DFT results

Formula; Space group; Method; Result
Nb2RuMo; P4/mmm; PET-OMat-S (machine-learned potential); "volume of the conventional unit cell 66.09 Å³; number of formula units Z 1"
Mg2GeS2Te; Cm; PET-MAD-S 1.6 (machine-learned potential); "cell volume V 256.4 Å³; number of atoms in the cell 12; volume per atom 21.37 Å³"